Calculated properties

According to r²SCAN, the V-Co-Ga compound VCo5Ga4 (P4/mmm, No. 123) has a plasma frequency of 2.57 eV, a rms Fermi velocity of 2.48 ×10⁵ m/s, a resistivity times mean free path of 21.1 ×10⁻¹⁶ Ω m², a lowest plasma frequency of 1.98 eV, a highest plasma frequency of 2.82 eV and a resistivity times mean free path along best axis of 17.7 ×10⁻¹⁶ Ω m².